Within PET-MAD-S 1.6 (machine-learned potential), Pt4Cu3 in R3 (-1.5% [1-100] uniaxial strain) is found to have a volume of 14 Å³ per atom. Within DFT (LDA), a neutral Al vacancy in InAlAsSb in P3m1 (36-atom cell, from the pure elements) (remark: doubtful: it includes the strain energy of another functional's geometry) is found to have a formation energy of 2.8 eV. Within r2SCAN+rVV10, AlGeS in R-3m is found to have a mean electron effective mass of 0.56 electron masses. Within DFT (r2SCAN), Ca2Au6Ga in P-3m1 is found to have a permittivity at 633 nm (ε1) of -17 and a permittivity at 633 nm (ε2) of 15. A tellurium monovacancy in rock salt strontium monotelluride in Fm-3m was studied in r2SCAN+rVV10 with HSE06 band edges (remark: further charges may be stable), where its zero phonon line (electron capture at charge +2) equals 1.43 eV, its relaxation energy (electron capture at charge +2) equals 0.40 eV, its mean phonon energy (electron capture at charge +2) equals 14 meV, its lower bound on the Huang Rhys factor (electron capture at charge +2) equals 28.5, its classical barrier to nonradiative capture (electron capture at charge +2) equals 0.67 eV and its emission peak if radiative (electron capture at charge +2) equals 1.03 eV. CaYPtGa in Amm2 was studied in DFT (r2SCAN), where its elastic constant (C11) equals 107 GPa, its elastic constant (C12) equals 70.6 GPa, its elastic constant (C13) equals 59.6 GPa, its elastic constant (C22) equals 84.9 GPa, its elastic constant (C23) equals 46.1 GPa and its elastic constant (C33) equals 79.9 GPa. In the lab, Si (diamond, Fd-3m) shows a hole mass of 0.5 m_e (298 K). Within DFT (r2SCAN), open-framework Si (Si24) in Cmcm is found to have an electron density of states mass of 1.4 m_e, an effective density of conduction states at 300 K of 4.3e+19 per cm³, a distance to the next conduction band of 0.00 eV, a hole mass of 0.31 m_e, a hole density of states mass of 0.48 m_e and an effective density of valence states at 300 K of 8.4e+18 per cm³. The (100) surface of K2CN2 in C2/m (10.9 Å film) was studied in hybrid DFT (HSE06), where its calculated band gap equals 2.9 eV. La3FeGa5 in P-62m was studied in DFT (r2SCAN), where its states at the Fermi level per eV per atom of its element (La 5d) equals 0.59, its states at the Fermi level per eV per atom of its element (La 4f) equals 0.065, its states at the Fermi level per eV per atom of its element (Fe 3d) equals 0.67, its states at the Fermi level per eV per atom of its element (Ga 4s) equals 0.024 and its states at the Fermi level per eV per atom of its element (Ga 4p) equals 0.27. Within DFT (LDA), GaAlNP in R3m is found to have a formation energy of -0.5 eV per atom. Cr5Mn in Cmmm was studied in DFT (r2SCAN), where its elastic constant (C44) equals 42.4 GPa, its elastic constant (C55) equals 100 GPa and its elastic constant (C66) equals 99.8 GPa. Within DFT (r2SCAN), Y2Ru3Ge in R-3m is found to have a magnetisation of 0.22 T and a spin polarisation at Fermi level of -3 %. Ba6TeSe3Cl2 in C2/m was studied in r2SCAN+rVV10, where its plasma frequency equals 3.11 eV, its rms Fermi velocity equals 6.37 ×10⁵ m/s, its resistivity times mean free path equals 33.2 ×10⁻¹⁶ Ω m², its lowest plasma frequency equals 2.92 eV, its highest plasma frequency equals 3.20 eV and its resistivity times mean free path along best axis equals 31.7 ×10⁻¹⁶ Ω m². a dicopper tin trisulfide (010)/rhombohedral lanthanum aluminate (10-14) stack was studied in r2SCAN+rVV10 with HSE06 band edges, where its valence offset (film less substrate) equals 2.96 eV and its conduction offset (film less substrate) equals -1.68 eV. Within HSE06+SOC, conduction electrons in Sr(AsF6)F in P-1 is found to have a highest power factor over relaxation time (300 K) of 3.9 ×10¹⁰ W/(m K² s), a highest power factor over relaxation time (600 K) of 10 ×10¹⁰ W/(m K² s) and a highest power factor over relaxation time (900 K) of 16 ×10¹⁰ W/(m K² s). Within DFT (r2SCAN), MoSb2Se in P2_1/c is found to have an elastic constant (C46) of -4.8 GPa. Li2Cu7Zn3 in Fmmm was studied in DFT (r2SCAN), where its volume equals 12 Å³ per atom. Mg3PN3 in P6_3/mmc (6 GPa) was studied in DFT-PBEsol, where its volume equals 12 Å³ per atom. ScCrS3 in R-3 was studied in DFT (r2SCAN), where its largest spin moment on one atom equals 2.870 μB. Within r2SCAN+rVV10, Cs2KSn2Br7 in I4/mmm is found to have a mean Bader charge (Cs) of 0.87 e, a mean Bader charge (K) of 0.92 e, a mean Bader charge (Sn) of 1.17 e and a mean Bader charge (Br) of -0.71 e. Within r2SCAN+rVV10 with HSE06 band edges, Fm-3m KBr(100) on Fddd SrN6(001) is found to have a valence offset (film less substrate) of 0.693 eV and a conduction offset (film less substrate) of 1.29 eV. Within HSE06 with spin-orbit coupling, KLaO2 in R-3m is found to have a band gap by HSE06 with spin-orbit coupling of 5.13 eV and a topological band gap by HSE06 of 0.00 eV. The (101) surface of ErZrSb in I4/mmm (ending in half a plane of Er over Zr and, on the other side, ending in half a plane of Er over Sb) was studied in DFT (r2SCAN), where its mean surface energy equals 1.47 J/m² and its mean tensile surface stress averaged over directions equals 1.1 N/m. Within DFT (r2SCAN), Hg3Zn4Se7 in I-4m2 is found to have a lowest optical phonon at the zone centre (negative if imaginary) of 19.98 cm⁻¹, a mean lattice thermal conductivity at 300 K of 1.690 W/(m K), a lattice thermal conductivity across the c axis at 300 K of 2.065 W/(m K) and a mean lattice thermal conductivity at 300 K with a single isotope of each element of 1.708 W/(m K). argentic fluoride in Pbcn was studied in r2SCAN+rVV10, where its highest phonon frequency equals 498 cm-1, its highest longitudinal phonon frequency at gamma equals 498 cm-1, its mean phonon frequency equals 221 cm-1, its Debye temperature of the mean phonon frequency equals 423 K, its widest phonon gap equals 12 cm-1 and its zero point energy equals 41.0 meV/atom. PtGeSe4 in C2/m was studied in r2SCAN+SOC (remark: The undoped crystal's own electrons and holes change the coefficient by 10 μV/K or more up to 10¹⁸ per cm³ at 600 K and up to 10¹⁹ at 900 K, and the second set's often at heavier doping and lower temperature too. Those values hang on the gap, and on giving electrons and holes the same relaxation time. r2SCAN usually makes a gap too narrow. HSE06 gives these bands a gap of 0.94 eV), where its undoped conductivity over relaxation time (best conducting, 600 K) equals 0.027 ×10¹⁸ per Ω m s, its undoped conductivity over relaxation time (best conducting, 900 K) equals 0.39 ×10¹⁸ per Ω m s, its undoped conductivity over relaxation time (second, 600 K) equals 0.011 ×10¹⁸ per Ω m s, its undoped conductivity over relaxation time (second, 900 K) equals 0.21 ×10¹⁸ per Ω m s, its undoped conductivity over relaxation time (third, 600 K) equals 0.011 ×10¹⁸ per Ω m s and its undoped conductivity over relaxation time (third, 900 K) equals 0.18 ×10¹⁸ per Ω m s. Within DFT (r2SCAN), Sr3TaO6 in C2/m is found to have a net magnetic moment of 0.1 μB per atom. AgCu2PdCl6 in R-3 was studied in hybrid DFT (HSE06), where its calculated gap of one spin equals 1.60 eV. Within DFT (LDA), Cr3Co in Pm-3n (remark: doubtful) is found to have a longitudinal speed of sound in a polycrystal of 7.547 km/s, a transverse speed of sound in a polycrystal of 4.011 km/s and an elastic Debye temperature of 607.8 K. Within DFT (r2SCAN), Lu2ScGa3O9 in P6_3cm is found to have a density of 7.21 g/cm³, an energy above competing phases of 21 meV/atom and a cohesive energy of 6.10 eV/atom. Within r2SCAN+rVV10, Ga2AsP(001) [zincblende (100)] on aluminum niobate (001) is found to have a work of separation of 0.56 J/m², a shortest distance across of 1.98 Å and an interface dipole of 0.78 eV. Within PET-OMat-S (machine-learned potential), Ca3Fe2PbO9 in P-3m1 (same cell size and shape as Ba3Fe2PbO9) (remark: without LO-TO splitting) is found to have a highest zone-center phonon frequency of 593 cm⁻¹.